DFT results

crystal  space group  method  mean free path of electrons at 300 K in r2SCAN [nm]
HoNi2B  Pnma  phonons alone in r2SCAN, at 300 K  1.7